DFT results

* CrAl12 (space group Im-3): HSE06 unit cell volume (26 atoms) 415.9 Å³, volume per atom 16.00 Å³
* Ca2CoPd2Si (space group C2/m): PBEsol unit cell volume (12 atoms) 200.8 Å³
* copper diphosphide (space group P21/c): PBE unit-cell volume (12 atoms) 195.6 Å³
* Cr23C6 (space group Fm-3m): PET-OMATPES (a learned potential that was trained on r2SCAN), at its own relaxed structure and not DFT's unit cell volume 1155 Å³, number of formula units Z 4